Simulation summary

Co1 Mn1 Ni8 Pd2 (I4mm, no. 107) | r²SCAN | unit-cell volume 279.2 Å³ | number of formula units Z 2